## hafnium(IV) nitride in I-43d, #220
GGA-PBEsol results
cell volume V: 423.1 Å³
number of formula units Z: 4

## Fe$_{3}$CoPt$_{2}$ intermetallic in P3m1, #156
PET-OMat-S (machine-learned potential) results
unit cell volume (6 atoms): 79.50 Å³

## Co2GeTe5 in P2/m
r2SCAN+rVV10 results
unit cell volume (16 atoms): 366.1 Å³
volume per atom: 22.88 Å³

## Pt in Fm-3m
EAM (force field) results
unit cell volume: 60.24 Å³
number of atoms in the cell: 4

## TiTa in Pm-3m
GGA-PBEsol results
conventional cell volume (2 atoms): 33.75 Å³
volume per atom: 16.88 Å³

## yttrium monotelluride in P6$_{3}$/mmc, #194
r2SCAN meta-GGA results
cell volume V (8 atoms): 235.1 Å³

## HfNiAl intermetallic in P-62m, #189
PET-OMat-S (machine-learned potential) results
volume of the unit cell (9 atoms): 140.6 Å³
volume per atom: 15.62 Å³

## sodium thallium selenide (NaTlSe$_{2}$) in R-3m, #166
r2SCAN meta-GGA results
conventional cell volume (hexagonal axes, Z = 3): 305.2 Å³

## face-centered cubic argon
HSE06+D3 results
cell volume (4 atoms): 170.1 Å³
volume per atom: 42.53 Å³

## Ir$_{7}$Co intermetallic in I4/mmm, #139
DFT-LDA results
unit cell volume: 214.9 Å³
number of atoms in the cell: 16

## RhCuCd4 in I422
GGA-PBEsol results
cell volume (12 atoms): 218.1 Å³
volume per atom: 18.17 Å³

## potassium zinc phosphide (KZnP) in P-6m2, #187
r2SCAN+rVV10 results
unit cell volume: 71.52 Å³
number of formula units Z: 1

## Hf$_{2}$MnRh intermetallic in P4/mmm, #123
r2SCAN meta-GGA results
volume of the conventional unit cell: 64.74 Å³
number of atoms in the cell: 4
volume per atom: 16.18 Å³

## SnRb$_{2}$Br$_{3}$I$_{3}$ in Fmm2, #42
PET-MAD-S 1.6 (machine-learned potential) results
unit-cell volume: 1406 Å³
number of formula units Z: 4

## Ca$_{4}$K$_{2}$RbCsP$_{4}$ in I4mm, #107
GGA-PBEsol results
cell volume: 761.8 Å³
number of formula units Z: 2

## LiSbS3 in R3c
GGA-PBE results
unit cell volume (hexagonal axes, Z = 6): 621.9 Å³